First-principles data

Crystal & Symmetry & Theory & Wavelength of the dip in R(λ) [nm] & Reflectance at the local minimum of the reflection spectrum [%] \\
\hline
RuVNb$_2$ & No. 123 & r²SCAN & 540 & 54 \\
SnIn$_2$ZnBa & No. 107 & r²SCAN & 740 & 55 \\
Ti3TaCo2 & P4/mmm & r²SCAN & 530 & 51 \\
InAg$_5$Ba$_6$ & No. 71 & r²SCAN & 610 & 26 \\
ZnPd$_2$Ti & No. 225 & r²SCAN & 450 & 40 \\
Zn$_3$Pt & No. 59 & r²SCAN & 440 & 42 \\
GaTi$_4$C$_2$Sb & No. 187 & r²SCAN & 440 & 39 \\